According to r2SCAN with HSE06 band edges, the point defect V_Hf in rhombohedral CaBi2HfO6 (space group R3) (under the most favorable growth conditions for the defect) has an E_form at the VBM (q = -4) of 9.49 eV.
At the HSE06+SOC level, orthorhombic TaIrSi (space group Pnma) shows an intrinsic Seebeck coefficient along the a axis at room temperature of 0 uV/K, an intrinsic Seebeck coefficient along the a axis at 600 K of 0 uV/K, an intrinsic Seebeck coefficient along the a axis at 900 K of -2 uV/K, an intrinsic S_bb(300 K) of -8 uV/K, an intrinsic S_bb(600 K) of -14 uV/K and an intrinsic S_bb(900 K) of -17 uV/K.
According to r2SCAN, a (20-1) slab of monoclinic Ga5Al3GeO14 (space group Cm) has a surface energy per unit area of 1.2 J/m^2.
At the r2SCAN+rVV10 level, Pnma TiSi(001) grown on Fm-3m SrS(100), coincidence cell 2 (remark: this method failed a lab check: work of separation) shows a work of separation per unit area of 0.688 J/m^2.
According to r2SCAN+rVV10, orthorhombic MgZn3O4 (space group Pmn2_1) has a density of 5.03 g/cm³, a decomposition energy ΔE_d (compound minus competing phases) of 31 meV per atom and an energy of cohesion of 4.24 eV per atom.
According to r2SCAN, Au6In (space group P4/mmm) has a ρλ along the worst axis of 13.7 ×10⁻¹⁶ Ω m².
According to MACE-MPA-0 (machine-learned potential), hexagonal LaAuPb (space group P6_3mc) has a volume of 28 Å^3/atom.
At the r2SCAN level, rhombohedral InGaZnO4 (space group R3m) shows a conduction-band effective mass of 0.22 m_e. Experimentally, InGaZnO4 (amorphous) has an electron mass of 0.34 m_e.
At the r2SCAN level, monoclinic RbCr2PaO8 (space group C2/m) shows a Bader partial charge averaged over Rb sites of 0.91 e, a Bader partial charge averaged over Cr sites of 2.12 e, a Bader partial charge averaged over Pa sites of 3.05 e and a Bader partial charge averaged over O sites of -1.02 e.
According to r2SCAN, tetragonal SrSm2Al2O7 (space group I4/mmm) has a formation energy per atom of -3.5 eV per atom.
At the r2SCAN level, LaAgSbF (space group P4/nmm) shows a principal EFG component V_zz at the Sb site of 10.7 ×10²¹ V/m², a quadrupole asymmetry parameter for antimony of 0.00, an unsigned quadrupole coupling constant (QCC) of Sb of 141 MHz, a highest pure quadrupole resonance frequency of antimony of 42.2 MHz, a principal EFG component V_zz at the F site of -0.47 ×10²¹ V/m² and a quadrupole asymmetry parameter for fluorine of 0.00.
At the r2SCAN+rVV10 level, Mn substituting for V in VN (space group I41md) (1 in 18) shows a calculated highest occupied to lowest unoccupied eigenvalue gap of 0.000 eV.